Calculated properties

Ca₅Al [Cmmm, #65] / r2SCAN / energy above hull: 81 meV/atom / cohesive energy: 2.37 eV/atom / states at Fermi level: 0.75 per eV per atom / unenhanced Sommerfeld coefficient: 10.62 mJ/(mol K²) / density: 1.79 g/cm³
CaNiCuGe₂ [I4̄m2, #119] / r2SCAN / energy above hull: 17 meV/atom / cohesive energy: 4.15 eV/atom / states at Fermi level: 0.49 per eV per atom / unenhanced Sommerfeld coefficient: 5.85 mJ/(mol K²) / density: 6.09 g/cm³
NdCo₃P₂ [Pmmn, #59] / r2SCAN / energy above hull: 28 meV/atom / states at Fermi level: 0.47 per eV per atom / unenhanced Sommerfeld coefficient: 6.72 mJ/(mol K²) / density: 7.76 g/cm³ / net moment without 4f moments: 1.26 μB per formula unit
Ba₃Ga₂Al₃ [P6₃/mmc, #194] / r2SCAN / energy above hull: 0.0 meV/atom / cohesive energy: 3.25 eV/atom / states at Fermi level: 0.43 per eV per atom / unenhanced Sommerfeld coefficient: 8.16 mJ/(mol K²) / density: 4.66 g/cm³
MgMoSn₄ [I4/mcm, #140] / r2SCAN / energy above hull: 77 meV/atom / cohesive energy: 3.39 eV/atom / states at Fermi level: 0.74 per eV per atom / unenhanced Sommerfeld coefficient: 10.44 mJ/(mol K²) / density: 7.20 g/cm³ / formation energy with spin-orbit coupling: 0.012 eV/atom
Ni₆Cu₅Ge [Immm, #71] / r2SCAN / energy above hull: 55 meV/atom / cohesive energy: 4.30 eV/atom / states at Fermi level: 0.57 per eV per atom / unenhanced Sommerfeld coefficient: 16.2 mJ/(mol K²) / density: 9.31 g/cm³
Y₄Bi₃Te [I4/mmm, #139] / r2SCAN+rVV10 / energy above hull: 0.0 meV/atom / cohesive energy: 4.71 eV/atom / states at Fermi level: 0.25 per eV per atom / unenhanced Sommerfeld coefficient: 4.80 mJ/(mol K²) / density: 7.53 g/cm³ / formation energy with spin-orbit coupling: -1.252 eV/atom
FeRhIrGa [F4̄3m, #216] / r2SCAN / energy above hull: 1 meV/atom / cohesive energy: 5.48 eV/atom / states at Fermi level: 0.53 per eV per atom / unenhanced Sommerfeld coefficient: 5.04 mJ/(mol K²) / density: 12.88 g/cm³ / formation energy with spin-orbit coupling: -0.452 eV/atom
Au4SiBi [Cmcm] / r2SCAN / energy above hull: 72 meV/atom / cohesive energy: 3.38 eV/atom / states at Fermi level: 0.30 per eV per atom / unenhanced Sommerfeld coefficient: 4.26 mJ/(mol K²) / density: 13.47 g/cm³ / formation energy with spin-orbit coupling: 0.066 eV/atom
Zr₃Co₂Zn [P4/mmm, #123] / r2SCAN / energy above hull: 10 meV/atom / cohesive energy: 4.98 eV/atom / states at Fermi level: 0.43 per eV per atom / unenhanced Sommerfeld coefficient: 6.06 mJ/(mol K²) / density: 7.37 g/cm³
LaPd₃Ge₂ [P6₃/mmc, #194] / r2SCAN / energy above hull: 60 meV/atom / cohesive energy: 4.77 eV/atom / states at Fermi level: 0.43 per eV per atom / unenhanced Sommerfeld coefficient: 6.12 mJ/(mol K²) / density: 8.91 g/cm³
CaIrBN [P4/nmm] / r2SCAN / energy above hull: 74 meV/atom / cohesive energy: 6.01 eV/atom / states at Fermi level: 0.33 per eV per atom / unenhanced Sommerfeld coefficient: 3.08 mJ/(mol K²) / density: 8.10 g/cm³ / formation energy with spin-orbit coupling: -0.962 eV/atom
LaYTeS [R3m] / r2SCAN+rVV10 / energy above hull: 53 meV/atom / cohesive energy: 5.56 eV/atom / states at Fermi level: 0.14 per eV per atom / unenhanced Sommerfeld coefficient: 1.32 mJ/(mol K²) / density: 5.95 g/cm³ / formation energy with spin-orbit coupling: -2.019 eV/atom
YMg₃Ag₂ [P6/mmm, #191] / r2SCAN / energy above hull: 45 meV/atom / cohesive energy: 2.68 eV/atom / states at Fermi level: 0.56 per eV per atom / unenhanced Sommerfeld coefficient: 7.86 mJ/(mol K²) / density: 4.83 g/cm³
Y₄Pt₂O [P2₁/m, #11] / r2SCAN / energy above hull: 71 meV/atom / cohesive energy: 6.06 eV/atom / states at Fermi level: 0.69 per eV per atom / unenhanced Sommerfeld coefficient: 11.34 mJ/(mol K²) / density: 7.72 g/cm³ / formation energy with spin-orbit coupling: -1.663 eV/atom
Y₃IrPd₂Sn₃ [P6̄2m, #189] / r2SCAN / energy above hull: 0.0 meV/atom / cohesive energy: 5.14 eV/atom / states at Fermi level: 0.43 per eV per atom / unenhanced Sommerfeld coefficient: 9.18 mJ/(mol K²) / density: 8.80 g/cm³ / formation energy with spin-orbit coupling: -0.974 eV/atom
Nb₂NiCu [P4/mmm, #123] / r2SCAN / energy above hull: 108 meV/atom / cohesive energy: 5.37 eV/atom / states at Fermi level: 0.76 per eV per atom / unenhanced Sommerfeld coefficient: 7.20 mJ/(mol K²) / density: 8.89 g/cm³
Mg9Pd11Ga4 [Cmmm] / r2SCAN / energy above hull: 21 meV/atom / cohesive energy: 3.66 eV/atom / states at Fermi level: 0.28 per eV per atom / unenhanced Sommerfeld coefficient: 16.1 mJ/(mol K²) / density: 7.30 g/cm³
Sr₂Ca₁₇ [R3̄m, #166] / r2SCAN / energy above hull: 99 meV/atom / cohesive energy: 1.96 eV/atom / states at Fermi level: 1.14 per eV per atom / unenhanced Sommerfeld coefficient: 51.3 mJ/(mol K²) / density: 1.58 g/cm³
Y5In2Si [Pbam] / r2SCAN / energy above hull: 59 meV/atom / cohesive energy: 4.33 eV/atom / states at Fermi level: 0.56 per eV per atom / unenhanced Sommerfeld coefficient: 10.48 mJ/(mol K²) / density: 5.30 g/cm³
BaAg3In2 [P6/mmm] / r2SCAN / energy above hull: 80 meV/atom / cohesive energy: 2.82 eV/atom / states at Fermi level: 0.57 per eV per atom / unenhanced Sommerfeld coefficient: 8.10 mJ/(mol K²) / density: 7.71 g/cm³
IrPdZnIn [Pmmm] / r2SCAN / energy above hull: 66 meV/atom / cohesive energy: 4.13 eV/atom / states at Fermi level: 0.26 per eV per atom / unenhanced Sommerfeld coefficient: 2.44 mJ/(mol K²) / density: 12.88 g/cm³ / formation energy with spin-orbit coupling: -0.343 eV/atom
La4Ge2As [I-42d] / r2SCAN / energy above hull: 14 meV/atom / cohesive energy: 4.93 eV/atom / states at Fermi level: 0.87 per eV per atom / unenhanced Sommerfeld coefficient: 14.28 mJ/(mol K²) / density: 6.33 g/cm³
Ca2Pd5Au2In [P4/mbm] / r2SCAN / energy above hull: 45 meV/atom / cohesive energy: 4.00 eV/atom / states at Fermi level: 0.32 per eV per atom / unenhanced Sommerfeld coefficient: 7.6 mJ/(mol K²) / density: 9.81 g/cm³ / formation energy with spin-orbit coupling: -0.613 eV/atom
Ra2HgF8 [Immm] / r2SCAN / energy above hull: 15 meV/atom / cohesive energy: 3.66 eV/atom / states at Fermi level: 0.58 per eV per atom / unenhanced Sommerfeld coefficient: 15.2 mJ/(mol K²) / density: 7.42 g/cm³ / formation energy with spin-orbit coupling: -2.723 eV/atom
La₂Rh₅Ge₄ [Fmmm, #69] / r2SCAN / energy above hull: 75 meV/atom / cohesive energy: 5.46 eV/atom / states at Fermi level: 0.48 per eV per atom / unenhanced Sommerfeld coefficient: 12.4 mJ/(mol K²) / density: 8.77 g/cm³
Ca₃Cu₂ [P4/mbm, #127] / r2SCAN / energy above hull: 41 meV/atom / cohesive energy: 2.86 eV/atom / states at Fermi level: 0.82 per eV per atom / unenhanced Sommerfeld coefficient: 9.70 mJ/(mol K²) / density: 3.14 g/cm³
LiNbPt6 [P4/mmm] / r2SCAN / energy above hull: 23 meV/atom / cohesive energy: 5.89 eV/atom / states at Fermi level: 0.66 per eV per atom / unenhanced Sommerfeld coefficient: 12.48 mJ/(mol K²) / density: 17.64 g/cm³ / formation energy with spin-orbit coupling: -0.607 eV/atom
NiPtIrO₆ [P3̄1c, #163] / r2SCAN+U / energy above hull: 91 meV/atom / states at Fermi level: 0.13 per eV per atom / unenhanced Sommerfeld coefficient: 2.88 mJ/(mol K²) / density: 9.29 g/cm³ / formation energy with spin-orbit coupling: -0.842 eV/atom
Sr₈Pd₃In₄N₅ [Immm, #71] / r2SCAN / energy above hull: 65 meV/atom / cohesive energy: 3.64 eV/atom / states at Fermi level: 0.43 per eV per atom / unenhanced Sommerfeld coefficient: 20.4 mJ/(mol K²) / density: 5.51 g/cm³
Bi2FeO6 [P42/mnm] / r2SCAN+U / energy above hull: 65 meV/atom / states at Fermi level: 0.20 per eV per atom / unenhanced Sommerfeld coefficient: 4.23 mJ/(mol K²) / density: 8.03 g/cm³ / formation energy with spin-orbit coupling: -1.099 eV/atom
NaPdNp₂Se₄ [Cmcm, #63] / r2SCAN / energy above hull: 53 meV/atom / cohesive energy: 4.51 eV/atom / states at Fermi level: 0.43 per eV per atom / unenhanced Sommerfeld coefficient: 8.00 mJ/(mol K²) / density: 7.43 g/cm³ / formation energy with spin-orbit coupling: -1.470 eV/atom